DFT results

At the DFT (r2SCAN) level, B1 Bi2 Nb4 (I4/m, tetragonal) shows a hull distance of 10 meV per atom, a cohesive energy of 5.50 eV/atom, an electronic DOS g(EF) of 0.31 per eV per atom, a bare electronic specific heat coefficient γ of 5.11 mJ/(mol K²), a mass density of 9.92 g/cm^3 and an E_form (SOC) of -0.263 eV/atom. At the r2SCAN+U level, Cu2 F9 K3 Ni1 (P-3m1, trigonal) shows a hull distance of 20 meV per atom, an electronic DOS g(EF) of 0.10 per eV per atom, a bare electronic specific heat coefficient γ of 3.5 mJ/(mol K²) and a mass density of 4.08 g/cm^3. According to DFT (r2SCAN), Ca1 Cu1 Y2 (P4/mmm, tetragonal) has a hull distance of 81 meV per atom, a cohesive energy of 3.60 eV/atom, an electronic DOS g(EF) of 0.87 per eV per atom, a bare electronic specific heat coefficient γ of 8.20 mJ/(mol K²) and a mass density of 4.01 g/cm^3. At the DFT (r2SCAN) level, Ca2 Fe1 Ni3 P4 (P-4m2, tetragonal) shows a hull distance of 39 meV per atom, a cohesive energy of 4.48 eV/atom, an electronic DOS g(EF) of 0.43 per eV per atom, a bare electronic specific heat coefficient γ of 10.1 mJ/(mol K²) and a mass density of 4.97 g/cm^3. At the DFT (r2SCAN) level, Sc2HfCo2 (Cmmm) shows a hull distance of 68 meV per atom, a cohesive energy of 5.02 eV/atom, an electronic DOS g(EF) of 0.50 per eV per atom, a bare electronic specific heat coefficient γ of 5.90 mJ/(mol K²), a mass density of 7.00 g/cm^3 and an E_form (SOC) of -0.245 eV/atom. At the r2SCAN+rVV10 level, Br15 Ni1 Zr6 (Im-3m, cubic) shows a hull distance of 0.0 meV per atom, a cohesive energy of 4.38 eV/atom, an electronic DOS g(EF) of 0.41 per eV per atom, a bare electronic specific heat coefficient γ of 21.3 mJ/(mol K²) and a mass density of 4.93 g/cm^3. At the r2SCAN+rVV10 level, RbK3U2Te6 (C2/m) shows a hull distance of 0.0 meV per atom, a cohesive energy of 3.78 eV/atom, an electronic DOS g(EF) of 0.18 per eV per atom, a bare electronic specific heat coefficient γ of 4.9 mJ/(mol K²), a mass density of 5.25 g/cm^3 and an E_form (SOC) of -1.248 eV/atom. At the r2SCAN+rVV10 level, Ge3 La8 Sb3 (C2, monoclinic) shows a hull distance of 9 meV per atom, a cohesive energy of 5.04 eV/atom, an electronic DOS g(EF) of 0.89 per eV per atom, a bare electronic specific heat coefficient γ of 29.4 mJ/(mol K²), a mass density of 6.52 g/cm^3 and an E_form (SOC) of -1.155 eV/atom.